DFT results

chalcopyrite silver aluminum telluride (110)/titanium dioxide (100) [P42/mnm] heterointerface by r2SCAN+rVV10 with HSE06 band edges -> valence offset (film less substrate) 2.81 eV, conduction offset (film less substrate) 1.40 eV